First-principles data

compound  symmetry  method  total spin moment [μB/formula unit]
Mo₄Co₃Si₅  Amm2, #38  DFT-r2SCAN  0.00
Y3PtTeI2  R3m  r²SCAN+rVV10  0.00